DFT results

Task: estimate the r2SCAN+rVV10 result for cubic Ca3LaBi3 intermetallic (P213, #198).
Answer: K0 42 GPa